Ca2Zn2Ge (C2/m)
functional: r²SCAN
energy above the convex hull: 92 meV/atom
E_coh per atom: 2.63 eV atom⁻¹
electronic density of states at the Fermi level N(E_F): 0.38 per eV per atom
unrenormalized Sommerfeld coefficient γ_0: 4.50 mJ/(mol K²)
calculated density: 4.12 g/cc

amorphous Co75B15Fe10
functional: r²SCAN
remark: a learned potential made the glass
vibrational contribution to the entropy at 300 K: 3.19 k_B per atom
vibrational zero-point energy: 45.3 meV/atom

Ti2AlC MAX phase (P63/mmc), +4.5% biaxial strain in the (10-10) plane
functional: PBEsol+DMFT
electronic specific heat coefficient: 3.580 mJ/(mol K²)
experimental value: unstrained Ti2AlC (MAX phase, P63/mmc): Sommerfeld coefficient 4.6 mJ/(mol K²) (low-temperature heat capacity)

B2Ca2Pt7Sr (R-3m)
functional: r²SCAN
energy above the convex hull: 17 meV/atom
E_coh per atom: 5.72 eV atom⁻¹
electronic density of states at the Fermi level N(E_F): 0.20 per eV per atom
unrenormalized Sommerfeld coefficient γ_0: 5.5 mJ/(mol K²)
calculated density: 12.81 g/cc
DFT+SOC formation energy: -0.851 eV atom⁻¹

HfCoP (P-62m), on the lattice of NbCoP
functional: PBEsol+DMFT
electronic specific heat coefficient: 4.767 mJ/(mol K²)

Co6CuTa (P4/mmm), [001] axis strained uniaxially by +1%
functional: PBEsol+DMFT
electronic specific heat coefficient: 78.496 mJ/(mol K²)

CRh2RuY (P4/mmm)
functional: r²SCAN
energy above the convex hull: 38 meV/atom
E_coh per atom: 6.21 eV atom⁻¹
electronic density of states at the Fermi level N(E_F): 0.68 per eV per atom
unrenormalized Sommerfeld coefficient γ_0: 8.00 mJ/(mol K²)
calculated density: 9.51 g/cc

ScPt5As (P4/mmm)
functional: r²SCAN
energy above the convex hull: 0.0 meV/atom
E_coh per atom: 5.86 eV atom⁻¹
electronic density of states at the Fermi level N(E_F): 0.17 per eV per atom
unrenormalized Sommerfeld coefficient γ_0: 2.73 mJ/(mol K²)
calculated density: 16.03 g/cc
DFT+SOC formation energy: -0.767 eV atom⁻¹

Ca2In8Pt (P4/mmm)
functional: r²SCAN
energy above the convex hull: 20 meV/atom
E_coh per atom: 3.11 eV atom⁻¹
electronic density of states at the Fermi level N(E_F): 0.35 per eV per atom
unrenormalized Sommerfeld coefficient γ_0: 9.1 mJ/(mol K²)
calculated density: 7.39 g/cc
DFT+SOC formation energy: -0.472 eV atom⁻¹

Mg4PtZn3 (P4/mmm)
functional: r²SCAN
energy above the convex hull: 100 meV/atom
E_coh per atom: 2.41 eV atom⁻¹
electronic density of states at the Fermi level N(E_F): 0.31 per eV per atom
unrenormalized Sommerfeld coefficient γ_0: 5.76 mJ/(mol K²)
calculated density: 6.02 g/cc
DFT+SOC formation energy: -0.284 eV atom⁻¹

silver indium diselenide (AgInSe2) (R-3m)
functional: r²SCAN
heat capacity per unit mass at 300 K: 0.271 J/g·K
electronic specific heat C_el: 0.4 J/(mol K)

TaNb4Au (P2/m)
functional: r²SCAN
energy above the convex hull: 75 meV/atom
E_coh per atom: 6.22 eV atom⁻¹
electronic density of states at the Fermi level N(E_F): 0.98 per eV per atom
unrenormalized Sommerfeld coefficient γ_0: 13.80 mJ/(mol K²)
calculated density: 11.66 g/cc
DFT+SOC formation energy: -0.049 eV atom⁻¹

Al2LaPdPt (P4/nmm)
functional: r²SCAN
energy above the convex hull: 0.0 meV/atom
E_coh per atom: 5.25 eV atom⁻¹
electronic density of states at the Fermi level N(E_F): 0.66 per eV per atom
unrenormalized Sommerfeld coefficient γ_0: 7.80 mJ/(mol K²)
calculated density: 8.38 g/cc
DFT+SOC formation energy: -1.074 eV atom⁻¹

a-Y15Al25O60
functional: r2SCAN+rVV10
remark: a learned potential made the glass
vibrational contribution to the entropy at 300 K: 1.98 k_B per atom
vibrational zero-point energy: 79.3 meV/atom

FeO3Rb (R-3m)
functional: PBEsol+DMFT
electronic specific heat coefficient: 13.835 mJ/(mol K²)

CuTa2Zn (P4mm)
functional: r²SCAN
energy above the convex hull: 65 meV/atom
E_coh per atom: 5.33 eV atom⁻¹
electronic density of states at the Fermi level N(E_F): 0.61 per eV per atom
unrenormalized Sommerfeld coefficient γ_0: 5.80 mJ/(mol K²)
calculated density: 13.3 g/cc
DFT+SOC formation energy: -0.013 eV atom⁻¹

Cu3Pt2Zn8 (C2/m)
functional: r²SCAN
energy above the convex hull: 109 meV/atom
E_coh per atom: 2.88 eV atom⁻¹
electronic density of states at the Fermi level N(E_F): 0.29 per eV per atom
unrenormalized Sommerfeld coefficient γ_0: 9.0 mJ/(mol K²)
calculated density: 9.56 g/cc
DFT+SOC formation energy: -0.192 eV atom⁻¹

icosahedral boron arsenide (B6As)
functional: r2SCAN+rVV10, harmonic
edge wavenumber ratio ν_high/ν_low for the first gap in the r2SCAN lattice vibration spectrum (1 in the absence of a gap): 1.04
r2SCAN ZPE: 121.4 meV/atom
r2SCAN vibrational entropy at 298 K: 54.6 J/(mol K)

Ca4GeI5 (C2/m)
functional: r2SCAN+rVV10
energy above the convex hull: 70 meV/atom
E_coh per atom: 3.53 eV atom⁻¹
electronic density of states at the Fermi level N(E_F): 0.49 per eV per atom
unrenormalized Sommerfeld coefficient γ_0: 11.6 mJ/(mol K²)
calculated density: 3.98 g/cc
DFT+SOC formation energy: -1.503 eV atom⁻¹

Ir2W (Cmcm)
functional: r²SCAN
energy above the convex hull: 23 meV/atom
E_coh per atom: 7.75 eV atom⁻¹
electronic density of states at the Fermi level N(E_F): 0.59 per eV per atom
unrenormalized Sommerfeld coefficient γ_0: 4.17 mJ/(mol K²)
calculated density: 21.53 g/cc
DFT+SOC formation energy: -0.339 eV atom⁻¹

manganese aluminum oxide spinel (MnAl2O4)
functional: r2SCAN+U, quasi-harmonic to first order, at constant pressure, with the electrons' part, if any
r2SCAN+U isobaric heat capacity at 300 K: 121.8 J/(mol K)
experimental value: heat capacity 124.63 J/(mol K) (298 K)

MgMn2AlGe2 (P4mm)
functional: r²SCAN
energy above the convex hull: 59 meV/atom
E_coh per atom: 3.45 eV atom⁻¹
electronic density of states at the Fermi level N(E_F): 0.36 per eV per atom
unrenormalized Sommerfeld coefficient γ_0: 5.10 mJ/(mol K²)
calculated density: 5.09 g/cc

BaNbO6Sb (P-31c)
functional: r²SCAN
vib. entropy (50 K): 23.4 J/(mol K)
vib. entropy (100 K): 62.1 J/(mol K)
vib. entropy (200 K): 135.0 J/(mol K)
vib. entropy (298 K): 197.1 J/(mol K)
vib. entropy (600 K): 331.2 J/(mol K)
vib. entropy (1000 K): 440.1 J/(mol K)

CaFeRh (Imma)
functional: r²SCAN
energy above the convex hull: 87 meV/atom
E_coh per atom: 4.25 eV atom⁻¹
electronic density of states at the Fermi level N(E_F): 0.76 per eV per atom
unrenormalized Sommerfeld coefficient γ_0: 5.34 mJ/(mol K²)
calculated density: 6.30 g/cc

AgAl with 2/10 substitution of Ag atoms by Cu
functional: r²SCAN
remark: it fails the test of stability
volume change on formation from the elements: -0.407 %
formation enthalpy ΔH_f: -0.0120 eV/atom
energy above the convex hull of competing phases: 0.055 eV/atom

Ga4PdPt3Sr2 (P-4m2)
functional: r²SCAN
energy above the convex hull: 0.0 meV/atom
E_coh per atom: 4.52 eV atom⁻¹
electronic density of states at the Fermi level N(E_F): 0.46 per eV per atom
unrenormalized Sommerfeld coefficient γ_0: 10.9 mJ/(mol K²)
calculated density: 9.61 g/cc
DFT+SOC formation energy: -0.895 eV atom⁻¹

Ra2Au (Pnnm)
functional: r²SCAN
energy above the convex hull: 0.0 meV/atom
E_coh per atom: 2.64 eV atom⁻¹
electronic density of states at the Fermi level N(E_F): 0.77 per eV per atom
unrenormalized Sommerfeld coefficient γ_0: 5.46 mJ/(mol K²)
calculated density: 6.73 g/cc
DFT+SOC formation energy: -0.519 eV atom⁻¹

Mn3O8Zn2 (C2/m)
functional: r2SCAN+U
vib. entropy (50 K): 9 J/(mol K)
vib. entropy (100 K): 40 J/(mol K)
vib. entropy (200 K): 124 J/(mol K)
vib. entropy (298 K): 205 J/(mol K)
vib. entropy (600 K): 394 J/(mol K)
vib. entropy (1000 K): 550 J/(mol K)

Ag5Pt6 (C2/m)
functional: r²SCAN
energy above the convex hull: 38 meV/atom
E_coh per atom: 4.44 eV atom⁻¹
electronic density of states at the Fermi level N(E_F): 0.62 per eV per atom
unrenormalized Sommerfeld coefficient γ_0: 16.2 mJ/(mol K²)
calculated density: 16.09 g/cc
DFT+SOC formation energy: -0.024 eV atom⁻¹

CuMgSe3Y (P21/m)
functional: r²SCAN
vib. entropy (50 K): 24.0 J/(mol K)
vib. entropy (100 K): 78.0 J/(mol K)
vib. entropy (200 K): 162.6 J/(mol K)
vib. entropy (298 K): 218.4 J/(mol K)
vib. entropy (600 K): 320.4 J/(mol K)
vib. entropy (1000 K): 396.0 J/(mol K)

L12 titanium trialuminide (TiAl3) (Pm-3m)
functional: PBEsol+DMFT
electronic specific heat coefficient: 6.084 mJ/(mol K²)

Mg6PdSn (P4/mmm)
functional: r²SCAN
energy above the convex hull: 80 meV/atom
E_coh per atom: 2.44 eV atom⁻¹
electronic density of states at the Fermi level N(E_F): 0.32 per eV per atom
unrenormalized Sommerfeld coefficient γ_0: 6.00 mJ/(mol K²)
calculated density: 3.83 g/cc
DFT+SOC formation energy: -0.233 eV atom⁻¹